* double perovskite Sr2CdTeO6: r²SCAN, of the electrons alone, at long wavelengths RI 1.959, Δn 0.008
* zinc-blende copper monochloride: HSE06+D3 (remark: of the electrons alone, at long wavelengths) RI 1.95, Δn 0.000 [expt.: refractive index 1.941 (at 769.9 nm, 298 K)]
* praseodymium orthoaluminate (PrAlO3) (space group R-3c, #167): revPBE+D3 (remark: of the electrons alone, at long wavelengths) RI 2.15, Δn 0.0247
* Zn4OS3 (space group P-43m, #215): DFT-r2SCAN RI 2.32
* Li2SO4·H2O (space group P21, #4), r2SCAN+rVV10 optimized structure: DFT-r2SCAN (remark: of the electrons alone, at long wavelengths) RI 1.49, Δn 0.0344 [expt.: refractive index 1.4743 (single crystal, at 667.8 nm, middle principal value, 298 K), size of the birefringence 0.025 (single crystal, at 532 nm)]
* Ba2YTaO6 (space group Fm-3m): DFT-HSE06 (remark: of the electrons alone, at long wavelengths) RI 2.01, Δn 0.000